Simulation summary

r²SCAN+D3(BJ)+SOC gives Y6Ru5Ag (Immm) a density of states within about 0.4 eV of the Fermi level of 0.576 states/eV per atom. MS-B86bl predicts that MgZr2 (R-3m) has a density of states within about 0.4 eV of the Fermi level of 0.818 states/eV per atom. r²SCAN+SOC predicts that Sc4RuRh2Sn (R-3m) has a density of states within about 0.4 eV of the Fermi level of 0.462 states/eV per atom. r2SCAN meta-GGA predicts that Hf3ZrMo6Cr2 (R3m) has a density of states within about 0.4 eV of the Fermi level of 0.592 states/eV per atom, a highest zone-centre vibration of the computed cell of 335.0 cm⁻¹ and an energy of mixing from Hf2Mo3Cr and Zr2Mo3Cr in the R-3m structure of -0.019 meV/atom. HSEsol+SOC gives Ba5Ga5Sn (P-6m2) (biaxially strained by +3.6% in the (0001) plane) a density of states within about 0.4 eV of the Fermi level of 0.317 states/eV per atom. r²SCAN+rVV10 predicts that lead palladium oxide (Imma) has a density of states within about 0.4 eV of the Fermi level of 0.070 states/eV per atom. HISS predicts that a neutral Pt-on-Cu antisite defect (next to 8 Cu, 1 Ni and 3 Pt) in PtNiCu6 (C2/m) (supercell of 32 atoms) has a density of states within about 0.4 eV of the Fermi level of 0.254 states/eV per atom. DFT-LDA predicts that Sr substituting for Ba in BaLaTe2 (R3m) (1 in 7) has a density of states within about 0.4 eV of the Fermi level of 0.537 states/eV per atom.